## Y2TaO5 [C2/m]
r²SCAN results
density: 6.70 g/cm³
energy above competing phases: 74 meV/atom
cohesive energy: 7.33 eV/atom

## Sc7SrAs4S4 [Cmmm, no. 65]
r²SCAN results
density: 4.26 g/cm³
energy above competing phases: 36 meV/atom
cohesive energy: 5.21 eV/atom
states at Fermi level: 0.32 per eV per atom

## Ga3FeMn2 [P4/mmm, no. 123]
r²SCAN results
density: 7.58 g/cm³
energy above competing phases: 26 meV/atom
cohesive energy: 3.45 eV/atom
states at Fermi level: 0.46 per eV per atom

## Pt3Ir3Zr2 [Pmmm, no. 47]
PBEsol results
density: 17.98 g/cm³
energy above competing phases: 11 meV/atom
states at Fermi level: 0.48 per eV per atom

## Bi3O3S [R-3, no. 148]
r²SCAN results
density: 8.31 g/cm³
energy above competing phases: 124 meV/atom
cohesive energy: 3.54 eV/atom
states at Fermi level: 0.25 per eV per atom

## Mn2YB6 [Immm, no. 71]
r²SCAN results
density: 5.33 g/cm³
energy above competing phases: 5 meV/atom
cohesive energy: 5.86 eV/atom
states at Fermi level: 0.18 per eV per atom

## La3Y5O12 [Pm]
HSE06 results
density: 6.313 g/cm³
mean distance to the nearest neighbour: 2.300 Å
lattice constant a: 6.102 Å
lattice constant b: 3.396 Å
lattice constant c: 13.37 Å
β of the conventional cell: 90.57 °

## Ga2PSb [Pmc2_1, no. 26]
HSE06 results
density: 4.984 g/cm³
mean distance to the nearest neighbour: 2.444 Å
lattice constant a: 4.085 Å
lattice constant b: 7.082 Å
lattice constant c: 6.730 Å
mean distance from Ga to its 4 nearest neighbours: 2.514 Å

## ZrBi2BaO6 [R-3, no. 148]
r²SCAN results
density: 7.016 g/cm³
mean distance to the nearest neighbour: 2.203 Å
lattice constant a: 6.431 Å
lattice constant c: 14.72 Å
mean distance from the Ba site to its 6 nearest neighbours: 2.658 Å

## amorphous GeAsSe (atomic ratio Ge:As:Se = 13:13:74)
r2SCAN+rVV10 results
remark: a learned potential made the glass
density: 4.221 g/cm³
Young's modulus: 12.749 GPa
mean coordination: 2.387
mean bond length: 2.390 Å
formation energy: -0.072 eV/atom

## amorphous Si52Al30Y18 oxide
r2SCAN+rVV10 results
remark: a learned potential made the glass
density: 3.17 g/cm³

## amorphous Si–La–O (29.6 at.% Si, 4.4 at.% La and 65.9 at.% O)
r2SCAN+rVV10 results
remark: a learned potential made the glass
density: 2.808 g/cm³
Young's modulus: 68.132 GPa
mean coordination of the cations: 4.271
mean bond length: 1.777 Å
formation energy: -3.071 eV/atom

## Hf2AcN3 [P-3m1, no. 164]
r²SCAN results
density: 12.35 g/cm³
energy above competing phases: 28 meV/atom
cohesive energy: 6.79 eV/atom
states at Fermi level: 0.21 per eV per atom

## SiGe3O8 [P1, no. 1]
r²SCAN results
density: 3.268 g/cm³
mean distance to the nearest neighbour: 1.688 Å
lattice constant a: 5.046 Å
lattice constant b: 5.082 Å
lattice constant c: 8.484 Å
mean distance from Ge to its 4 nearest neighbours: 1.740 Å

## Be2Si [Fm-3m, no. 225]
r²SCAN results
density: 2.08 g/cm³
cohesive energy: 3.84 eV/atom
states at Fermi level: 0.121 per eV per atom

## Mn3Na2O7 [P-1, no. 2]
r2SCAN+U results
density: 3.91 g/cm³
energy above competing phases: -57 meV/atom

## Zn2AlO5B [Pbam, no. 55]
r²SCAN results
density: 5.00 g/cm³
energy above competing phases: 55 meV/atom
cohesive energy: 5.35 eV/atom

## PdMoWV [P4mm, no. 99], P4mm ordering, 29% unlike pairs
r²SCAN results
density: 12.17 g/cm³
mean distance to the nearest neighbour: 2.656 Å

## CrPt3CuS5 [P3m1, no. 156]
r2SCAN+rVV10 results
density: 8.23 g/cm³
energy above competing phases: 292 meV/atom
cohesive energy: 4.50 eV/atom
states at Fermi level: 0.62 per eV per atom

## SrNa2SeS [P-3m1, no. 164], 2/2 SL
HSE06 results
density: 3.101 g/cm³
mean distance to the nearest neighbour: 2.873 Å
lattice constant a: 4.526 Å
lattice constant c: 14.77 Å
mean distance from Se to its 7 nearest neighbours: 2.994 Å
mean distance from S to its 7 nearest neighbours: 2.929 Å

## Cu4YSi2 [P4_2/mnm, no. 136]
r²SCAN results
density: 6.60 g/cm³
energy above competing phases: 55 meV/atom
cohesive energy: 4.54 eV/atom
states at Fermi level: 0.32 per eV per atom

## Nb3Bi [Pm-3n]
r²SCAN results
density: 10.56 g/cm³
energy above competing phases: -5 meV/atom
cohesive energy: 5.44 eV/atom
states at Fermi level: 0.31 per eV per atom

## amorphous Si33Te67
r2SCAN+rVV10 results
remark: a learned potential made the glass
density: 4.340 g/cm³
Young's modulus: 16.452 GPa
mean coordination: 2.673
mean bond length: 2.542 Å
formation energy: 0.019 eV/atom

## Zn5Co2O8 [R3m]
r2SCAN+U results
density: 5.67 g/cm³
energy above competing phases: 127 meV/atom